First-principles data

Calculations on SmPdZn (space group P-62m, hexagonal) with r²SCAN yield an electron–phonon coupling constant λ of 0.68, a partial λ of the lowest three phonon branches relative to λ_tot of 25 %, a critical temperature for superconductivity with the 4f electrons treated as nonmagnetic of 2.6 K, an anisotropic-gap critical temperature with the 4f electrons treated as non-magnetic of 2.8 K, a superconducting transition temperature from the McMillan equation without 4f moments of 2.8 K and a critical temperature T_c from the Allen–Dynes formula with the 4f electrons treated as nonmagnetic of 2.9 K.
Calculations on NiCu3 (space group Pm-3m, cubic) with r²SCAN yield an electron–phonon coupling constant λ of 0.10, a partial λ of the lowest three phonon branches relative to λ_tot of 36 %, a T_c of 0.00 K, a superconducting Tc from anisotropic theory of 0.00 K, a renormalized Sommerfeld coefficient γ_0(1 + λ_ep) of 4.8 mJ/(K² mol of formula units) and a total DOS at the Fermi level (both spins) of 0.46 per eV per atom.
With r²SCAN, we obtain for titanium monophosphide (TiP) (space group P6_3/mmc, hexagonal) an electron–phonon coupling constant λ of 0.18, a partial λ of the lowest three phonon branches relative to λ_tot of 15 %, a T_c of 0.00 K, a superconducting Tc from anisotropic theory of 0.00 K, a renormalized Sommerfeld coefficient γ_0(1 + λ_ep) of 2.2 mJ/(K² mol of formula units) and a total DOS at the Fermi level (both spins) of 0.39 per eV per atom.
With PBEsol+SOC, we obtain for Nb2MoSn (space group P4_2/mmc, tetragonal) an electron–phonon coupling constant λ of 0.43, a partial λ of the lowest three phonon branches relative to λ_tot of 15 %, a T_c of 0.63 K, a superconducting Tc from anisotropic theory of 0.74 K, a T_c^McMillan of 0.72 K and a critical temperature T_c estimated with the Allen–Dynes equation of 0.73 K.